Simulation summary

IrPdZn4 [C2/m, monoclinic] | r2SCAN | cell volume V 166.2 Å³ | number of atoms in the cell 12 | volume per atom 13.85 Å³